* ordered Ga$_{2}$CS$_{0.5}$Se$_{0.5}$ [I$\bar{4}$], with the lattice vectors of Al$_{4}$C$_{2}$SSe: vdW-DF2 calculated electronic band gap 1.7 eV
* AlIrCoMg [F$\bar{4}$3m]: r²SCAN elastic stiffness C11 243 GPa, elastic stiffness C12 102 GPa, elastic stiffness C44 115 GPa
* CuSb$_{6}$O$_{16}$S$_{2}$ [P$\bar{1}$]: r2SCAN+rVV10 elastic stiffness C45 -4.3 GPa, elastic stiffness C46 1.4 GPa, elastic stiffness C56 -9.5 GPa
* Sc2TeS [P4/mmm]: HSE12 mean density of states in a window of roughly ±0.2 eV centred on E$_{F}$ 0.427 states/eV per atom, Fermi velocity averaged over the Fermi surface 8.584 10⁵ m/s
* AlIr$_{2}$Sc$_{2}$ [Immm]: r²SCAN bulk modulus B$_{0}$ 154 GPa
* MgAgAs-type PtTiGe, -1% strain applied along the [001] axis: HSE (remark: without LO-TO splitting) ω$_{max}$(Γ) 257 cm⁻¹
* BiSbSe$_{3}$ [Pnma]: HSE06, with r2SCAN's spin-orbit correction calculated bandgap of the photodiode absorber 0.90 eV
* C$_{15}$H$_{13}$ClNO$_{2}$PSe [P$\bar{1}$]: r2SCAN+rVV10 valence-band hole effective mass at an angle of 10° to a 3.7 m₀, hole effective mass along a direction 10° from [01$\bar{1}$] 7.7 m₀, hole effective mass along a direction 14° from [011] 30 m₀
* AgMgY$_{2}$ [P4/mmm]: r²SCAN (remark: metallic, and in good metals electrons carry most of the heat) κ$_{e}$ (Wiedemann–Franz, 300 K) 18 W/(m K), ratio of bulk modulus to shear modulus 2.07, longitudinal wave velocity 4.15 km s⁻¹, v$_{t}$ 2.25 km s⁻¹, Debye velocity 2.51 km s⁻¹, Debye temperature θ$_{D}$ 254 K, minimum lattice contribution to the thermal conductivity 0.55 W/(m K)
* PtN2 [Pa-3], -1.5% biaxial strain in the (111) plane: r²SCAN calculated electronic band gap 1.7 eV
* Rb4LiMn3Br12 [Im-3m]: r2SCAN+U+rVV10 N(E$_{F}$) 0.22 per eV per atom
* BaPtGe2 [Cmcm]: r²SCAN density of states at the Fermi energy including spin-orbit interaction 0.35 per eV per atom
* TaAsO$_{4}$ [Pc]: r²SCAN atomic volume 13 Å3/atom
* AlIrOsTi [F$\bar{4}$3m]: PET-OMAD-S+D3(BJ) (machine-learned potential) softest optical mode frequency at q = 0 (negative if unstable) 190.9 cm⁻¹
* Ti2W [P-3m1], (01-11) surface: r²SCAN molecular H$_{2}$O adsorption energy (DFT, r2SCAN) -0.94 eV
* AuKRb$_{2}$O$_{2}$ [Pnnm]: r2SCAN+rVV10 b-axis electron effective mass 1.1 m₀, electron effective mass along a 1.1 m₀, electron effective mass m$_{e}$* along the c direction 1.2 m₀